MnP-type IrSi (Pnma) was studied in rev-vdW-DF2, where its unit cell volume equals 114.4 Å³, its number of formula units Z equals 4 and its volume per atom equals 14.30 Å³.
Within r2SCAN meta-GGA, AcSiO2N (C2) is found to have a volume of the conventional unit cell of 305.8 Å³, a number of formula units Z of 4 and a volume per atom of 15.29 Å³.
Within PET-OMAD-S (machine-learned potential), Mg8ScPt6 (R-3) is found to have a cell volume V (hexagonal axes) of 830.5 Å³ and a number of formula units Z of 3.
ordered BaTe0.5Se0.5 (R-3m) was studied in r2SCAN+rVV10, where its volume of the unit cell (hexagonal axes) equals 473.8 Å³ and its number of atoms in the cell equals 12.
SnP2 (Pa-3) was studied in r2SCAN meta-GGA, where its conventional cell volume (Z = 4) equals 252.7 Å³ and its volume per atom equals 21.06 Å³.
Within r2SCAN meta-GGA, Sr3NiSb2O9 (P-3m1) is found to have a unit cell volume of 190.6 Å³ and a number of atoms in the cell of 15.
Within MS2, spodumene (LiAlSi2O6) is found to have a unit cell volume of 388.0 Å³ and a number of formula units Z of 4.
Within r2SCAN meta-GGA, K3TiCl6 (R-3) is found to have a unit-cell volume (hexagonal axes, Z = 3) of 881.3 Å³ and a volume per atom of 29.38 Å³.
Cd4SSe3 (Pmmm) was studied in PET-MAD-S 1.6 (machine-learned potential), where its unit cell volume equals 177.9 Å³, its number of formula units Z equals 1 and its volume per atom equals 22.23 Å³.
CuAgPtNiAl4 (Pmmm) was studied in DFT-LDA, where its volume of the unit cell (Z = 1) equals 105.6 Å³.
Within optB88-vdW, GePb4C5 (R3m) is found to have a unit cell volume (hexagonal axes) of 528.8 Å³ and a number of formula units Z of 3.
Within SevenNet-0 (machine-learned potential), brownmillerite-type Ca2Al2O5 is found to have a volume of the unit cell of 418.9 Å³ and a number of atoms in the cell of 36.
SbSe2 (P-3m1) was studied in vdW-DF2 (remark: doubtful: it relaxed to a cell whose proportions differ from the given one's by over 8%), where its unit cell volume (Z = 1) equals 88.94 Å³.
Within rVV10, YAuGe (P63mc) is found to have a cell volume (Z = 2) of 130.3 Å³ and a volume per atom of 21.71 Å³.
Within DFT (PBEsol), Cs6ZnSnTe6 (Cm) is found to have a cell volume of 1326 Å³ and a number of atoms in the cell of 28.
Within r2SCAN meta-GGA, PuAsTe (P4/nmm) is found to have a unit cell volume (6 atoms) of 154.3 Å³.
Within DFT (PBE), Cs2PdC2 (P-3m1) is found to have a cell volume V of 154.5 Å³ and a number of formula units Z of 1.
Within MACE-MPA-0 (machine-learned potential), ordered AlAs0.8Sb0.2 (Cm) is found to have a conventional cell volume (20 atoms) of 488.5 Å³ and a volume per atom of 24.43 Å³.
GeSi3O8 (C2) was studied in RPBE, where its unit cell volume equals 351.7 Å³ and its number of formula units Z equals 2.
KBiMnBr6 (P-31c) was studied in r2SCAN+U+rVV10, where its cell volume equals 613.6 Å³ and its number of atoms in the cell equals 18.
Within r2SCAN meta-GGA, Th4NbMoC4 (Cm) is found to have a unit cell volume (Z = 2) of 380.4 Å³.
Sc2FeVO6 (R3) was studied in DFT (PBEsol) (remark: doubtful), where its unit cell volume (hexagonal axes, Z = 3) equals 316.5 Å³.
Within HSE06 hybrid DFT, Sc4AsTeSe3 (Cm) is found to have a unit-cell volume of 419.7 Å³ and a number of atoms in the cell of 18.
ZrTiC (Pmmn) was studied in PET-MAD-S 1.6 (machine-learned potential), where its cell volume V equals 91.57 Å³, its number of atoms in the cell equals 6 and its volume per atom equals 15.26 Å³.
Within rigid-ion Morse (force field), Zn3MnO4 (Pmmm) is found to have a volume of the unit cell of 76.07 Å³, a number of formula units Z of 1 and a volume per atom of 9.509 Å³.
TaGeSe2 (P-6m2) was studied in DFT (PBEsol), where its volume of the conventional unit cell (4 atoms) equals 85.58 Å³.
Cs (Im-3m) was studied in DFT (PBEsol), where its volume of the unit cell equals 216.4 Å³, its number of atoms in the cell equals 2 and its volume per atom equals 108.2 Å³.
Within r2SCAN meta-GGA, TaWN (P4/nmm) is found to have a volume of the conventional unit cell (6 atoms) of 74.53 Å³.
C15H14Cl2 (P-1) was studied in r2SCAN+rVV10, where its cell volume equals 628.1 Å³ and its number of atoms in the cell equals 62.
Within PET-OMat-S (machine-learned potential), Au3Cu3Sn2 (Amm2) is found to have a unit cell volume (16 atoms) of 280.2 Å³ and a volume per atom of 17.51 Å³.
Within DFT (PBEsol), Ti6GaAl5 (C2/m) is found to have a unit cell volume of 375.7 Å³, a number of formula units Z of 2 and a volume per atom of 15.66 Å³.
β-MoGe2 was studied in r2SCAN meta-GGA, where its cell volume (Z = 2) equals 90.24 Å³.